Calculated properties

## trigonal BaPb2Br6(10-11) slab (space group P-31m, trigonal)
band alignment in G0W0 (on r2SCAN's bands) results
E_vac − E_VBM (G0W0, lowest-energy surface): 7.98 eV
electron affinity χ of the lowest-energy surface from G_0W_0: 2.82 eV

## monoclinic TiSe2O6 (space group P21/c, monoclinic)
r²SCAN results
Ti–neighbour distance averaged over the 6 closest atoms: 1.954 Å

## CaZn9Al2 (space group I41/amd)
r²SCAN results
volume per atom: 16 Å³ per atom

## tetragonal Ba3SrMg2 (space group P4/mmm, tetragonal)
r²SCAN results
principal EFG component Vzz at the Sr site: 0.49 ×10²¹ V/m²
quadrupole asymmetry parameter for strontium: 0.00
size of the Sr NMR quadrupolar coupling CQ: 3.63 MHz
highest ν_NQR(Sr): 0.605 MHz
principal EFG component Vzz at the Mg site: 0.06 ×10²¹ V/m²
quadrupole asymmetry parameter for magnesium: 0.00

## tetragonal Ni4SnSb (space group P4mm, tetragonal), shear strain of +4.5% between the [001] and [110] directions
PBEsol+SOC results
average DOS within approximately ±0.2 eV of the Fermi level: 0.711 states/eV per atom

## 1T-VSe2, -1.6% biaxial strain parallel to (0001)
MN15-L results
average DOS within approximately ±0.2 eV of the Fermi level: 0.432 states/eV per atom
⟨vF⟩: 1.894 10⁵ m/s
spin polarisation in the vicinity of the Fermi level: 80.79 %
maximum spin magnetic moment on a single atom: 1.565 μB

## monoclinic Na2LiSc3Se6 (space group C2/m, monoclinic)
r²SCAN results
energy above hull (E_hull): 8 meV atom⁻¹
E_coh: 4.41 eV per atom
ρ: 4.11 g/cm3

## tetragonal ZrSiSe (space group P4/nmm, tetragonal), electrons in the conduction band
HSE06 + SOC results
Seebeck coefficient (1e+18 cm⁻³ doping, 600 K): 14 μV/K
Seebeck coefficient (1e+19 cm⁻³ doping, 600 K): 11 μV/K
Seebeck coefficient (1e+21 cm⁻³ doping, 600 K): -59 μV/K

## trigonal PbMgNpO6 (space group P-31c, trigonal)
r²SCAN results
energy above hull (E_hull): 66 meV atom⁻¹
E_coh: 5.16 eV per atom
ρ: 8.14 g/cm3
formation energy with SOC: -2.286 eV per atom

## orthorhombic AlTaO4 (space group Cmmm, orthorhombic)
HSE06 results
lowest zone-center optical phonon frequency (negative if imaginary): 111.6 cm^-1

## delta-TaN (space group Fm-3m), dilute Zr solute on Ta's site
r²SCAN results
remark: with a chemical potential of -0.6 eV for the replaced atom
solution energy referenced to the solute's elemental chemical potential: -2.64 eV

## hexagonal Pd6SiSb2 (space group P-62m, hexagonal)
r²SCAN results
remark: metallic, and in good metals electrons carry most of the heat
bulk-to-shear modulus ratio: 4.97
longitudinal elastic wave velocity (vl): 4.20 km s⁻¹
transverse sound velocity: 1.67 km s⁻¹
average sound velocity: 1.90 km s⁻¹
T_Debye: 222 K
amorphous limit of the lattice thermal conductivity: 0.65 W/(m K)